First-principles data

When Ba4OP2 (space group Cmce) is calculated with HSE06, the calculated minimum direct band gap is 1.622 eV.
We ran HSE06 on Cl6InK2Y (space group R3) and found that its calculated Eg (direct) is 4.49 eV and its calculated fundamental gap including spin–orbit effects is 4.44 eV.
When a BiIrO6Sr2(0001) slab (space group R-3) (terminated by a half layer of Bi over Sr) is calculated with r²SCAN, the μ_loc (topmost Ir atoms) is 0.70 μ_B.
We ran r2SCAN+rVV10 on NdSbSc (space group I4/mmm) (remark: 4f moments left out) and found that its d ln M/d ln V is 0.82 and its K is 71.1 GPa.